First-principles data

We ran r2SCAN+rVV10 on NbTeBr3 (space group P2/c) and found that its bulk modulus is 18 GPa.
When SnInNaO$_4$ (space group Pmc2$_1$, no. 26) is calculated with r2SCAN, the magnetic moment is 0.00 μB per atom.
We ran r2SCAN+rVV10 on amorphous Ge–Sb–Te (26 at.% Ge, 43 at.% Sb and 31 at.% Te) (remark: a learned potential made the glass; this method failed its lab check; its conductivities tend to be low) and found that its Allen-Feldman thermal conductivity at 300 K is 0.165 W/(m K) and its thermal diffusivity at 300 K is 0.130 mm²/s.
We ran r2SCAN on SnPd$_9$Y$_2$ (space group P4/mmm, no. 123) and found that its formation energy is -0.75 eV per atom.
We ran r2SCAN on zinc-blende BePo and found that its isochoric specific heat at 298 K is 0.196 J/(g K).
We ran r2SCAN on a random solid solution of ZnTi$_{0.875}$Ge$_{0.125}$O$_3$ (space group R$\bar{3}$, no. 148) and found that its mixing energy is 5.8 meV/atom, its interaction parameter is 0.266 eV per shared site, its density is 5.33 g/cm³ and its volume above Vegard's law is 0.0 %.
When BaAg2GeSe4 (space group I222) is calculated with r2SCAN+rVV10 and r2SCAN, the electron Frohlich coupling is 1.13, the electron polaron binding is 19 meV, the electron polaron mass is 0.52 m_e, the hole Frohlich coupling is 1.05, the hole polaron binding is 18 meV and the hole polaron mass is 0.44 m_e.
When Pt$_2$BaP$_3$ (space group P2$_1$/c, no. 14) is calculated with r2SCAN, the field gradient Vzz (Ba) is -13.9 ×10²¹ V/m², the field gradient's asymmetry (Ba) is 0.33, the quadrupole coupling size (Ba) is 79.1 MHz and the highest NQR line (Ba) is 40.3 MHz.